SrLaAuZn [P4mm]
functional: r2SCAN
zinc 3d occupation number per atom: 10
DOS-weighted average of E − E_F over occupied Zn 3d states: -7.24 eV

LiPtIn2 [Fm-3m]
functional: r2SCAN
reflectance at 450 nm: 49 %
reflectance at 550 nm: 46 %
reflectance at 633 nm: 38 %
reflectance at 650 nm: 40 %